r2SCAN gives AlGaNb<sub>2</sub>O<sub>8</sub> (Cm, No. 8) a cell volume of 290.9 Å³ and a number of atoms in the cell of 24.
PBEsol gives MgV<sub>2</sub>Ir<sub>3</sub> (P4/mmm, No. 123) a cell volume of 83.92 Å³ and a number of atoms in the cell of 6.
r2SCAN predicts that Li<sub>6</sub>Tl<sub>3</sub>In (P2<sub>1</sub>/m, No. 11) has a cell volume (20 atoms) of 388.0 Å³.
PBE predicts that YSc<sub>2</sub>AlN<sub>4</sub> (C2/m, No. 12) has a cell volume (16 atoms) of 187.4 Å³.